Simulation summary

| Crystal | Space group | Case | Functional | Volume per atom [Å3/atom] |
|---|---|---|---|---|
| trigonal MnFe$_{2}$ | P-3m1 | (0001) plane strained biaxially by -4.5% | DFT (LDA) | 9 |
| LuNiSi | Pnma | - | DFT (r2SCAN) | 16 |
| rhombohedral Sr$_{10}$As$_{9}$ | R-3m | - | r2SCAN+rVV10 | 32 |
| monoclinic Sr$_{5}$Au$_{4}$ | P2$_{1}$/c | - | DFT (r2SCAN) | 31 |